- TaNiCu2 (P4mm): LDA volume of the conventional unit cell (4 atoms) 49.23 Å³
- ScPdAg (Cmcm): PBEsol volume of the conventional unit cell 204.1 Å³, number of atoms in the cell 12
- Sr4O2(SO4)S (P-1): r2SCAN volume of the conventional unit cell 416.2 Å³, number of formula units Z 2
- NaAgLiSb (P63mc): PBEsol volume of the conventional unit cell 170.6 Å³, number of formula units Z 2
- Zn3O2Se (P3): r2SCAN+rVV10 volume of the conventional unit cell (Z = 12) 1075 Å³, volume per atom 14.93 Å³
- V2CoSi2 (Immm): r2SCAN volume of the conventional unit cell (10 atoms) 123.7 Å³, volume per atom 12.37 Å³
- Fe7Al8 (Cmmm): r2SCAN volume of the conventional unit cell (Z = 2) 393.3 Å³
- Ga3AlAsSb3 (P3m1): MACE-MPA-0 (machine-learned potential) volume of the conventional unit cell (8 atoms) 226.9 Å³
- CoNiAl2 (P2/m): MACE-MPA-0 (machine-learned potential) volume of the conventional unit cell (Z = 1) 49.18 Å³
- C15H19NO2S (P-1): r2SCAN+rVV10 volume of the conventional unit cell 681.0 Å³, number of atoms in the cell 76
- Bi4Se3S5 (Cm): rev-vdW-DF2 volume of the conventional unit cell 610.5 Å³, number of atoms in the cell 24, volume per atom 25.44 Å³
- Zn2Sn3O8 (C2/m): PBE+D3(BJ) volume of the conventional unit cell 334.1 Å³, number of atoms in the cell 26
- MoOsBe (Pnma): r2SCAN volume of the conventional unit cell 149.0 Å³, number of formula units Z 4
- LiMgCl3 (R-3): r2SCAN+rVV10 volume of the conventional unit cell (hexagonal axes) 591.9 Å³, number of atoms in the cell 30
- InGaO2(OH)2 (P21/m): HSE06+D3 volume of the conventional unit cell 145.9 Å³, number of formula units Z 2
- UCo (I213): PBEsol volume of the conventional unit cell (Z = 8) 240.6 Å³